trigonal Cs₃NaPu₂O₉ (No. 164) | DFT-HSE06 | calculated minimum direct energy gap: 2.72 eV
CuGa2O(SeO3)3 (Pmna) | DFT-r2SCAN | calculated minimum direct energy gap: 0.85 eV
tetragonal Ba₄In₂Te₂Se₅ (No. 127) | DFT-HSE06 | calculated minimum direct energy gap: 2.75 eV
tetragonal PmTb₄N₅ (No. 87) | DFT-HSE06 (remark: 4f levels left out) | calculated minimum direct energy gap: 1.04 eV
triclinic Mg₄MnN₄ (No. 2) | DFT-HSE06 | calculated minimum direct energy gap: 1.52 eV
orthorhombic NaScSiO₄ (No. 62) | DFT-HSE06 | calculated minimum direct energy gap: 6.46 eV | calculated band gap including spin-orbit coupling: 6.37 eV
monoclinic TlAsSe₂ (No. 14), structure relaxed with r2SCAN+rVV10 | DFT-HSE06 (remark: it relaxed far from the starting structure) | calculated minimum direct energy gap: 1.47 eV
BaCeAg2Br8 (P-1) | DFT-HSE06 | calculated minimum direct energy gap: 1.41 eV | calculated band gap including spin-orbit coupling: 1.34 eV
hexagonal Bi₃(TeO₆)(BO₃) (No. 173) | GW (G0W0 from r2SCAN) | calculated minimum direct energy gap: 4.64 eV | Z(VBM): 0.78 | quasiparticle weight at the conduction band minimum: 0.83 | calculated band gap including spin-orbit coupling: 4.06 eV | calculated min. direct gap (incl. SOC): 4.17 eV
cubic Ba₂ZnWO₆ (No. 225), geometry optimized with r2SCAN | DFT-HSE06 | calculated minimum direct energy gap: 4.56 eV
orthorhombic CsPrMgS₃ (No. 63) | DFT-HSE06 (remark: 4f levels left out) | calculated minimum direct energy gap: 3.70 eV
Cu3NiO6 (R3) | DFT-HSE06 | calculated minimum direct energy gap: 1.06 eV | volumetric mass density: 6.20 g/cm³
triclinic C₁₇H₂₀AlNS (No. 2) | DFT-HSE06 | calculated minimum direct energy gap: 3.56 eV | calculated band gap including spin-orbit coupling: 3.53 eV
RbLiCdCl4 (P21/m) | r2SCAN+rVV10 | calculated minimum direct energy gap: 4.18 eV
MgGa2SiN4 (I-42m) | DFT-HSE06 | calculated minimum direct energy gap: 4.42 eV | calculated band gap including spin-orbit coupling: 4.24 eV
triclinic Ra₂Cu₂VF₁₂ (No. 2) | DFT-HSE06 | calculated minimum direct energy gap: 3.25 eV | calculated band gap including spin-orbit coupling: 3.24 eV